DFT results

In the lab, VNi2Al (Fm-3m) shows a Sommerfeld coefficient of 14.168 mJ/(mol K²) (Heusler). With PBEsol+DMFT, we obtain for VNi2Al (Fm-3m) a Sommerfeld constant of 11.348 mJ/(mol K²).
With PBEsol+DMFT, we obtain for ordered TiSSe$_{0.5}$Te$_{0.5}$ (P3m1) a Sommerfeld constant of 2.544 mJ/(mol K²).
Calculations on Ga$_3$Ni$_9$BC$_2$ (P-3m1) with PBEsol+DMFT yield a Sommerfeld constant of 18.66 mJ/(mol K²).
With PBEsol+DMFT, we obtain for a (001) slab of Ga$_2$NiSc (Cmcm) (6.4 Å thick layer) a Sommerfeld constant of 7.652 mJ/(mol K²).
With PBEsol+DMFT, we obtain for Mg2Ti4CN (P-3m1) (-3% uniaxial strain along [0001]) a Sommerfeld constant of 16.480 mJ/(mol K²).
With PBEsol+DMFT, we obtain for Ti$_2$CaO$_4$ (Cmcm) (+1% (001) biaxial strain) a Sommerfeld constant of 11.137 mJ/(mol K²).
Calculations on a thin film exposing the (100) face of Al$_8$Cu (film thickness ~8 Å, {110}-oriented with respect to the parent cubic axes, Ti in place of the outermost Al) with PBEsol+DMFT yield a Sommerfeld constant of 25.344 mJ/(mol K²).
Calculations on Ni$_7$Ag (P4/mmm) with PBEsol+DMFT yield a Sommerfeld constant of 175.68 mJ/(mol K²).
Calculations on MoZrS$_2$Te$_2$ (P-6m2) (in the TiMoS$_2$Te$_2$ lattice) with PBEsol+DMFT yield a Sommerfeld constant of 13.188 mJ/(mol K²).
Calculations on L12 Pt$_3$Ti with PBEsol+DMFT yield a Sommerfeld constant of 2.968 mJ/(mol K²).
With PBEsol+DMFT, we obtain for Rh$_8$HfMg$_3$ (P3m1) a Sommerfeld constant of 15.89 mJ/(mol K²).
Calculations on Bi$_2$FeZr$_6$ (P-62m) with PBEsol+DMFT yield a Sommerfeld constant of 24.813 mJ/(mol K²).
Calculations on V$_3$O$_4$Se$_2$ (P3m1) with PBEsol+DMFT yield a Sommerfeld constant of 47.187 mJ/(mol K²).
With PBEsol+DMFT, we obtain for AlMnV$_4$ (P4/mmm) a Sommerfeld constant of 19.452 mJ/(mol K²).
With PBEsol+DMFT, we obtain for MnVZr$_2$Ge$_2$ (P-4m2) a Sommerfeld constant of 32.106 mJ/(mol K²).
Calculations on Ru$_3$Zr$_3$Si$_2$Ge (P-62m) (P-62m ordering, 50% unlike pairs) with PBEsol+DMFT yield a Sommerfeld constant of 11.493 mJ/(mol K²).